Computed values

Compound, Symmetry, Method, Result
tetragonal TmZrSb, I4/mmm, r²SCAN, ⟨V_Bader⟩(Tm) 18.1 Å^3; ⟨V_Bader⟩(Zr) 20.1 Å^3; ⟨V_Bader⟩(Sb) 35.8 Å^3
Ba2SrIn2, C2/m, r²SCAN, ⟨V_Bader⟩(Ba) 34.9 Å^3; ⟨V_Bader⟩(Sr) 25.5 Å^3; ⟨V_Bader⟩(In) 52.5 Å^3
cubic Ti₇TaN₈, Fm-3m, r²SCAN, ⟨V_Bader⟩(Ti) 7.8 Å^3; ⟨V_Bader⟩(Ta) 10.3 Å^3; ⟨V_Bader⟩(N) 11.2 Å^3
orthorhombic VRhIr₂, Ama2, r²SCAN, ⟨V_Bader⟩(V) 8.6 Å^3; ⟨V_Bader⟩(Rh) 14.2 Å^3; ⟨V_Bader⟩(Ir) 15.9 Å^3
monoclinic Hg₅I₂, C2/m, r2SCAN+rVV10, ⟨V_Bader⟩(Hg) 28.0 Å^3; ⟨V_Bader⟩(I) 39.3 Å^3
rhombohedral Y₂ZrFe₉, R-3m, r²SCAN, ⟨V_Bader⟩(Y) 14.8 Å^3; ⟨V_Bader⟩(Zr) 15.6 Å^3; ⟨V_Bader⟩(Fe) 15.3 Å^3
Ca2Pd4AgAs3, P-4m2, r²SCAN, ⟨V_Bader⟩(Ca) 14.1 Å^3; ⟨V_Bader⟩(Pd) 20.4 Å^3; ⟨V_Bader⟩(Ag) 19.0 Å^3; ⟨V_Bader⟩(As) 21.0 Å^3
monoclinic Ta₅Mn, C2/m, r²SCAN, ⟨V_Bader⟩(Ta) 17.2 Å^3; ⟨V_Bader⟩(Mn) 14.8 Å^3